r²SCAN run on La2Ru3Mn (space group R-3m) finished: unit-cell volume (hexagonal axes) = 342.3 Å³, number of atoms in the cell = 18
HSE06 run on LuBi2O4I (space group P4/mmm) finished: conventional cell volume = 144.9 Å³, number of atoms in the cell = 8
PBEsol run on ZrTiSiGe (space group Pmmm) finished: unit cell volume = 67.07 Å³, number of atoms in the cell = 4, volume per atom = 16.77 Å³
SevenNet-0 (machine-learned potential) run on B2NAs (space group R3m) (remark: doubtful: it relaxed to a cell whose proportions differ from the given one's by over 8%) finished: cell volume V (hexagonal axes) = 112.0 Å³, number of formula units Z = 3
PBE run on defect chalcopyrite CdAl2Te4 finished: volume of the unit cell = 472.4 Å³, number of atoms in the cell = 14
PBE+D3(BJ) run on Al2SeS (space group R3m) finished: volume of the conventional unit cell (hexagonal axes, 12 atoms) = 274.5 Å³, volume per atom = 22.87 Å³
r²SCAN run on Ga3PAs2 (space group I-4m2) finished: unit cell volume (Z = 2) = 262.5 Å³
r²SCAN run on La3GaB (space group C2/m) (remark: doubtful: a reported test of magnetic order or of stability may not show what is said of it) finished: unit-cell volume = 532.6 Å³, number of formula units Z = 4